First-principles data

| Crystal | Symmetry | System | Method | Remark | Result |
|---|---|---|---|---|---|
| Sc-Rh-Pt-Cu compound ScRhPtCu | Pmmm | - | DFT-r2SCAN | - | electrons per atom (filled shells, Sc 3d) 1.9; band centre from the Fermi level (filled shells, Sc 3d) -2.72 eV; electrons per atom (filled shells, Rh 4d) 8.5; band centre from the Fermi level (filled shells, Rh 4d) -2.06 eV; electrons per atom (filled shells, Pt 5d) 9.0; band centre from the Fermi level (filled shells, Pt 5d) -3.30 eV |
| calcium copper arsenate hydroxide | P212121 | temperature: 300 K | DFT-r2SCAN | - | lattice thermal conductivity within one 100 nm grain (a) 2.9 W/(m K); lattice thermal conductivity within one 100 nm grain (b) 2.4 W/(m K); lattice thermal conductivity within one 100 nm grain (c) 1.7 W/(m K) |
| strontium manganese silver phosphide (SrMnAgP) | P4/nmm | - | DFT-r2SCAN | - | states at the Fermi level per eV per atom of its element (Sr 4d) 0.33; states at the Fermi level per eV per atom of its element (Mn 3d) 0.65; states at the Fermi level per eV per atom of its element (Ag 4d) 0.020; states at the Fermi level per eV per atom of its element (P 3p) 0.036 |
| lanthanum tin sulfide (La12Sn5S28) | P1 | - | r²SCAN+rVV10 | - | bulk modulus 60 GPa |
| ordered Cd0.5Zn0.5Ga3 | P4/mmm | - | PET-OMat-S (machine-learned potential) | - | volume 19 Å³/atom |
| 39.9Al2O3-32.2SiO2-28MgO glass (mol%) | - | - | r²SCAN+rVV10 | a learned potential made the glass | density 2.898 g/cm³; Young's modulus 120.129 GPa; mean coordination of the cations 4.494; mean bond length 1.819 Å; formation energy -3.107 eV/atom |
| spinel cobalt rhodium oxide | - | - | r²SCAN+U | - | energy of formation -1.1 eV/atom |
| C14H14N8NiO2 | P21/c | - | r²SCAN+rVV10 | - | electrons per atom (filled shells, N 2p) 3.3; band centre from the valence band top (filled shells, N 2p) -4.98 eV; electrons per atom (filled shells, H 1s) 0.7; band centre from the valence band top (filled shells, H 1s) -6.05 eV |